DFT results

HO2Sc4 (P-42m, no. 111) by r2SCAN+rVV10 (remark: the magnetic order is undecided) => net magnetic moment 0.81 μB/formula unit
Mn2Sn (P4/nmm, no. 129) by MS-B86bl (remark: other calculations of this phase find no net moment) => net moment per formula unit 6.68 μB
Ag2GeS3SeZn (Cm, no. 8) by r2SCAN+rVV10 => total magnetic moment 0.00 μB per formula unit
C2Co2Sc (P-3m1, no. 164) by r²SCAN => total spin moment 0.00 μB per formula unit
Ti2MoSi6 (Fddd) by r²SCAN => magnetic moment 0.00 μB per formula unit
SiTe (P-3m1) by r2SCAN+D4 => magnetic moment per formula unit 0.00 μB
Nb2O8TiZn (P2, no. 3) by r²SCAN => total magnetic moment per formula unit 0.00 μB
Cl6MgZr (P-31c, no. 163) by r²SCAN => net moment m per formula unit 0.00 μ_B
CLuSiTc2 (Immm, no. 71) by r²SCAN => magnetic moment 0.00 μB/formula unit
CrCsH6MgRb (P3m1, no. 156) by GGA-PBEsol (remark: another spin order may be lower) => net magnetic moment 2.0 μB/formula unit
F48In8P7Pt (P1, no. 1) by r²SCAN (remark: the magnetic order is undecided) => magnetic moment per formula unit 1.00 μB
Li2PbTe2 (P-3m1, no. 164) by r²SCAN => total magnetic moment 0.00 μB/formula unit
BaSr2Ca2Si2N6 (C2/c) by r²SCAN => net magnetic moment 0.00 μB per formula unit
As3CaCuTeTh2 (C2, no. 5) by r²SCAN => magnetic moment 0.00 μB/formula unit
half-Heusler RuSbTa by r2SCAN+rVV10 => total magnetic moment 0.00 μB/formula unit
F4MgPb (Cmc21, no. 36) by r2SCAN+rVV10 => magnetic moment 0.00 μB/formula unit